{"compound": "triclinic Eu₂SiO₇C", "space_group": "P1̄", "method": "r2SCAN meta-GGA", "V_zz(Si) [×10²¹ V/m²]": 1.64, "silicon electric field gradient (EFG) asymmetry parameter": 0.51, "V_zz(C) [×10²¹ V/m²]": 3.08, "carbon electric field gradient (EFG) asymmetry parameter": 0.10}
{"compound": "triclinic C₁₆H₁₁BrCl₂O₂", "space_group": "P1̄", "method": "r²SCAN+rVV10", "conduction-band effective mass 26° off the bc-plane normal [m0]": 3.1, "m_e* at 5° from [101] [m0]": 5.2, "electron effective mass at 2° from the normal to the ac plane [m0]": 38}
{"compound": "hexagonal Y₃MnGaS₇ (yttrium manganese gallium sulfide)", "space_group": "P6₃", "method": "r2SCAN meta-GGA", "V_zz(Ga) [×10²¹ V/m²]": -0.57, "gallium electric field gradient (EFG) asymmetry parameter": 0.00, "unsigned quadrupole coupling constant (QCC) of Ga [MHz]": 2.37, "highest NQR transition frequency for Ga [MHz]": 1.19}
{"compound": "monoclinic ZnGe₁₄Si₁₇", "space_group": "Pm", "method": "r2SCAN meta-GGA", "ρλ along the worst axis [×10⁻¹⁶ Ω m²]": 875}
{"compound": "tetragonal NbZrGe₂Sb₂", "space_group": "P4mm", "method": "r2SCAN meta-GGA", "remark": "metallic, and in good metals electrons carry most of the heat", "electronic thermal conductivity κ_e at room temperature estimated using the Wiedemann-Franz law [W/m-K]": 24, "ratio of bulk to shear moduli (K/G)": 1.38, "v_l [km s⁻¹]": 5.41, "shear-wave speed c_s [km s⁻¹]": 3.29, "mean sound velocity v_m [km s⁻¹]": 3.63, "characteristic Debye temperature Θ [K]": 397, "minimum lattice contribution to the thermal conductivity [W/m-K]": 0.90}
{"compound": "tetragonal intermetallic CaPd₅In₂", "space_group": "I4/mmm", "method": "r2SCAN meta-GGA", "elastic modulus c11 [GPa]": 163, "elastic modulus c12 [GPa]": 65.6, "elastic modulus c13 [GPa]": 107, "elastic modulus c33 [GPa]": 131, "elastic modulus c44 [GPa]": 59.6, "elastic modulus c66 [GPa]": 29.2}
{"compound": "Cu2TiAs2", "space_group": "P-3m1", "method": "MACE-MPA-0 (machine-learned potential)", "minimum optical phonon frequency ω_min at the Γ point (imaginary modes negative) [cm⁻¹]": 80.04}
{"compound": "monoclinic Ba₂BiCmO₆", "space_group": "P2₁/c", "method": "r²SCAN shifted to the HSE06 gap", "589 nm index of refraction with vibration direction nearly normal to (001)": 2.36, "refractive index at 589 nm in a direction 19° from the b axis": 2.38, "index of refraction at 589 nm along a principal axis tilted 19° from a": 2.40}